Formula & Symmetry & System & Method & Remark & Result \\
\hline
SrV2O6 & C222 & electrons & HSE06+SOC & - & Seebeck coefficient at 300 K (doping 1e+18 per cm³) -672 μV/K; Seebeck coefficient at 300 K (doping 1e+19 per cm³) -474 μV/K; Seebeck coefficient at 300 K (doping 1e+20 per cm³) -282 μV/K; Seebeck coefficient at 300 K (doping 1e+21 per cm³) -120 μV/K \\
Ti₆Ni₇ & R3̄m & - & DFT-r2SCAN & - & lattice constant a 4.755 Å; lattice constant c 25.84 Å \\
CsCuBeTe₂ & Pbcm & - & r²SCAN+rVV10 & - & energy of formation -0.62 eV/atom \\
Mg₂Zr₂GaAl & P6̄m2 & - & DFT-r2SCAN & - & permittivity at 633 nm (ε1) 4.9; permittivity at 633 nm (ε2) 19 \\
PrSeF & P4/nmm & - & SevenNet-l3i5 (machine-learned potential) & - & lowest optical phonon at the zone centre (negative if imaginary) 77.30 cm⁻¹ \\
nickel diantimonide (010)/barium tungstate (001) interface, coincidence cell 4 & - & - & r²SCAN+rVV10 & this method failed a lab check: work of separation & work of separation 0.288 J/m² \\
Ni2Rh2GeSi & Pmc21 & - & DFT-r2SCAN & - & interband ε2 (0.5 eV) 54; interband ε2 (0.75 eV) 48; interband ε2 (1 eV) 30; interband ε2 (1.25 eV) 22; interband ε2 (1.5 eV) 22; interband ε2 (2 eV) 21 \\
Sr₂SeH₂ & P3̄m1 & - & optB88-vdW & - & lowest optical phonon at the zone centre (negative if imaginary) 97.34 cm⁻¹ \\
NaNbO₂ & P6₃/mmc & - & DFT-r2SCAN & - & density 5.65 g/cm³; energy above competing phases -90 meV/atom; cohesive energy 5.76 eV/atom \\
K₄P₃ & Cmcm & - & r²SCAN+SOC & The undoped crystal's own electrons and holes change the coefficient by 10 μV/K or more up to 10²¹ per cm³ at 300 K, up to 10²¹ at 600 K and up to 10²¹ at 900 K, and the second set's often at heavier doping and lower temperature too. Those values, of which some even have their sign reversed, hang on the overlap, and on giving electrons and holes the same relaxation time. r2SCAN can close a real gap. HSE06 gives these bands no gap & undoped Seebeck coefficient (c, 300 K) 51 μV/K; undoped Seebeck coefficient (c, 600 K) 88 μV/K; undoped Seebeck coefficient (c, 900 K) 96 μV/K \\
BaSiF₆ & R3̄m & p-type carriers & HSE06+SOC & - & Seebeck coefficient at 600 K (doping 1e+18 per cm³) 745 μV/K; Seebeck coefficient at 600 K (doping 1e+19 per cm³) 546 μV/K; Seebeck coefficient at 600 K (doping 1e+20 per cm³) 349 μV/K; Seebeck coefficient at 600 K (doping 1e+21 per cm³) 162 μV/K \\
Cu₁₂TaNb₃Te₁₆ & I4̄3m & - & HSEsol & - & volume 25.8 Å³/atom \\
SrZnIn₃ & I4mm & - & DFT (LDA) & doubtful: it includes the strain energy of another functional's geometry & energy of formation -0.36 eV/atom \\
InGaZnO₄ & P2/m & magnesium-on-zinc substitution next to a gallium vacancy, an ordered alloy & DFT-HSE06 & the host may rearrange around Mg_Zn–v_Ga(0); shallow levels aren't counted & highest stable charge 0 e \\
TiSiC₂ & P4̄m2 & - & DFT-PBEsol & - & mean electron mass 0.50 m_e \\
Ti₄ZnN₂ & Cmcm & - & DFT-r2SCAN & - & quadrupole coupling size (N) 0.244 MHz; highest NQR line (N) 0.215 MHz \\